Calculated properties

Ag$_2$GaBS$_4$ (space group I$\bar{4}$, No. 82) by PET-OMAD-S (machine-learned potential) => lowest optical phonon at the zone centre (negative if imaginary) 36.57 cm⁻¹, mean linear thermal expansion coefficient at 300 K 5.063 10⁻⁶/K, mean Grüneisen parameter at 300 K 0.637, heat capacity at constant pressure at 300 K 171.76 J/(mol K), entropy at 298.15 K 236.96 J/(mol K)
CaO (calcium oxide) (space group P6$_3$/mmc, No. 194) by DFT-r2SCAN => lowest optical phonon at the zone centre (negative if imaginary) 203.8 cm⁻¹, mean linear thermal expansion coefficient at 300 K 8.630 10⁻⁶/K, thermal expansion coefficient across the c axis at 300 K 7.271 10⁻⁶/K, thermal expansion coefficient along the c axis at 300 K 11.35 10⁻⁶/K, mean Grüneisen parameter at 300 K 1.166, heat capacity at constant pressure at 300 K 41.74 J/(mol K); vs measured: CaO (Fm-3m): linear thermal expansion coefficient 13 10⁻⁶/K (ceramic, 293 to 1273 K), Grüneisen parameter 1.35 (300 K); CaO (NaCl type, Fm-3m): linear thermal expansion coefficient 12.9 10⁻⁶/K; CaO (lime, Fm-3m): heat capacity 42.8 J/(mol K) (298 K)